Calculated properties

Task: estimate the HSEsol result for KGaSnSe4 (space group I222).
Answer: unit cell volume 431.5 Å³, number of formula units Z 2 and volume per atom 30.82 Å³

Task: estimate the r2SCAN meta-GGA result for ZrNbB$_{2}$ (space group Amm2).
Answer: unit cell volume 99.68 Å³, number of formula units Z 2 and volume per atom 12.46 Å³

Q: What does DFT-LDA give for half-Heusler YNiBi?
A: The unit cell volume is 251.9 Å³, the number of formula units Z is 4 and the volume per atom is 20.99 Å³.

Task: estimate the PET-MAD-S 1.6 (machine-learned potential) result for BeSnGe$_{2}$As$_{4}$ (space group I$\bar{4}$2m).
Answer: unit cell volume 383.0 Å³ and number of atoms in the cell 16

Task: estimate the PET-OMat-S (machine-learned potential) result for BaAg2S2 (space group P-3m1).
Answer: unit cell volume 122.9 Å³ and number of atoms in the cell 5

Q: What does rVV10 give for SnSe$_{2}$ (tin diselenide) (space group R$\bar{3}$m)?
A: The unit cell volume (hexagonal axes, Z = 3) is 247.8 Å³.

Task: estimate the r2SCAN meta-GGA result for LaErAl$_{4}$ (space group F$\bar{4}$3m).
Answer: unit cell volume 505.7 Å³ and number of formula units Z 4

Q: What does HSE06 hybrid DFT give for ordered K$_{0.5}$Na$_{0.5}$CuTe$_{0.75}$Se$_{0.25}$ (space group Cm)?
A: The unit cell volume is 615.0 Å³, the number of atoms in the cell is 24 and the volume per atom is 25.62 Å³.

Task: estimate the r2SCAN+D4 result for PtPb (space group P6$_{3}$/mmc).
Answer: unit cell volume (Z = 2) 88.32 Å³

Task: estimate the optPBE-vdW result for ZrCo2 (space group Fd-3m).
Answer: unit cell volume 328.8 Å³ and number of formula units Z 8

Q: What does PET-OMat-S (machine-learned potential) give for Ba$_{2}$NiAl (space group R3m)?
A: The unit cell volume (hexagonal axes) is 432.1 Å³ and the number of formula units Z is 3.

Q: What does DFT (PBEsol) give for Cu$_{2}$Sn$_{3}$ (space group P6$_{3}$/mmc)?
A: The unit cell volume (10 atoms) is 203.2 Å³.

Q: What does r2SCAN meta-GGA give for Mg3Nd (space group Fm-3m)?
A: The unit cell volume (16 atoms) is 420.5 Å³.

Task: estimate the DFT (PBEsol) result for Sc$_{2}$AlN$_{3}$ (space group I4/mmm).
Answer: unit cell volume 124.0 Å³, number of atoms in the cell 12 and volume per atom 10.33 Å³

Task: estimate the r2SCAN meta-GGA result for RbOF (space group I4mm).
Answer: unit cell volume (Z = 2) 115.1 Å³

Task: estimate the DFT (PBEsol) result for CsCl-type MgRh.
Answer: unit cell volume (2 atoms) 29.28 Å³ and volume per atom 14.64 Å³

Q: What does r2SCAN meta-GGA give for ZrTaW$_{4}$ (space group P6$_{3}$mc)?
A: The unit cell volume is 215.0 Å³ and the number of atoms in the cell is 12.

Q: What does r2SCAN meta-GGA give for Hf3ZrTi2N6 (space group C2/m)?
A: The unit cell volume is 264.8 Å³ and the number of formula units Z is 2.

Task: estimate the PET-OMAD-S (machine-learned potential) result for SrAs$_{2}$SeS$_{3}$ (space group P1).
Answer: unit cell volume 185.3 Å³ and number of formula units Z 1

Task: estimate the DFT-LDA result for Pd4Cu5 (space group Immm).
Answer: unit cell volume 223.0 Å³, number of formula units Z 2 and volume per atom 12.39 Å³

Q: What does PET-OMAD-S (machine-learned potential) give for Pb4C3Ge (space group P-4m2)?
A: The unit cell volume (Z = 1) is 169.5 Å³.

Q: What does PBEsol+D3 give for Ag$_{2}$MgGeS$_{4}$ (space group I$\bar{4}$2m)?
A: The unit cell volume is 291.1 Å³ and the number of formula units Z is 2.

Q: What does r2SCAN meta-GGA give for Cr$_{2}$GaGe (space group P4/nmm)?
A: The unit cell volume (16 atoms) is 244.8 Å³.

Q: What does r2SCAN meta-GGA give for NiAs-type manganese selenide?
A: The unit cell volume is 78.96 Å³ and the number of formula units Z is 2.

Q: What does r2SCAN meta-GGA give for ordered Hf$_{0.8}$Zr$_{0.2}$C (space group I4/m)?
A: The unit cell volume is 252.2 Å³ and the number of atoms in the cell is 20.

Task: estimate the r2SCAN+U result for CuCr$_{3}$O$_{6}$ (space group R3).
Answer: unit cell volume (hexagonal axes, 30 atoms) 288.6 Å³

Q: What does vdW-DF-cx give for SiSe (space group Cmcm)?
A: The unit cell volume is 193.4 Å³ and the number of formula units Z is 4.

Task: estimate the r2SCAN meta-GGA result for CoRu (space group Pmma).
Answer: unit cell volume 48.52 Å³, number of formula units Z 2 and volume per atom 12.13 Å³

Task: estimate the r2SCAN meta-GGA result for WMnPd$_{4}$ (space group P4/mmm) (remark: not the ground state).
Answer: unit cell volume 89.99 Å³, number of atoms in the cell 6 and volume per atom 15.00 Å³

Task: estimate the r2SCAN+D3(BJ) result for TaNb$_{2}$S$_{6}$ (space group Cm).
Answer: unit cell volume 350.0 Å³, number of atoms in the cell 18 and volume per atom 19.45 Å³

Task: estimate the r2SCAN+D4 result for Hg2AsBr (space group Pmma).
Answer: unit cell volume 492.5 Å³, number of atoms in the cell 16 and volume per atom 30.78 Å³

Task: estimate the r2SCAN+rVV10 result for LaYNi2Te5 (space group P21/m).
Answer: unit cell volume (Z = 4) 954.0 Å³